Calculated properties

Formula  Space group  Method  Remark  Energy relative to the P4mm ordering [meV per atom]
N2 V2 W1 Zr1  Pmma  r2SCAN+SOC  doubtful: it includes the strain energy of another functional's geometry  -52.25